First-principles data

Task: estimate the r2SCAN+rVV10 result for Sr2CaGeN (No. 123).
Answer: ρ × λ (worst axis) 42.4 ×10⁻¹⁶ Ω m² and spin polarisation of the current -3 %

Task: estimate the DFT (r2SCAN) result for Sc8Co2Ru (No. 12).
Answer: ρ × λ (worst axis) 32.6 ×10⁻¹⁶ Ω m²

Task: estimate the DFT (r2SCAN) result for LaCuSn2 (Cmcm).
Answer: ρ × λ (worst axis) 53.8 ×10⁻¹⁶ Ω m²

Q: What does DFT (r2SCAN) give for HfZr2Ni4As4 (No. 6)?
A: The ρ × λ (worst axis) is 145 ×10⁻¹⁶ Ω m².

Task: estimate the r2SCAN+rVV10 result for La2Ni2I (No. 187).
Answer: ρ × λ (worst axis) 56.4 ×10⁻¹⁶ Ω m²

Task: estimate the r2SCAN+rVV10 result for Y2MgSe (R-3m).
Answer: ρ × λ (worst axis) 21.2 ×10⁻¹⁶ Ω m²

Q: What does DFT (r2SCAN) give for Eu3In2O7 (Cmc21)?
A: The ρ × λ (worst axis) is 204 ×10⁻¹⁶ Ω m² and the spin polarisation of the current is 100 %.

Q: What does DFT (r2SCAN) give for Hf3TiSb2 (Immm)?
A: The ρ × λ (worst axis) is 34.5 ×10⁻¹⁶ Ω m².

Q: What does DFT (r2SCAN) give for La2AuZnGe2 (No. 25)?
A: The ρ × λ (worst axis) is 40.4 ×10⁻¹⁶ Ω m² and the spin polarisation of the current is 26 %.

Q: What does DFT (r2SCAN) give for Mg3Bi (I4/mmm)?
A: The ρ × λ (worst axis) is 12.8 ×10⁻¹⁶ Ω m².

Task: estimate the DFT (r2SCAN) result for CeNiGe2 (No. 63).
Answer: ρ × λ (worst axis) 20.7 ×10⁻¹⁶ Ω m²

Task: estimate the DFT (r2SCAN) result for Ca2Ni3Ge (No. 166).
Answer: ρ × λ (worst axis) 17.8 ×10⁻¹⁶ Ω m²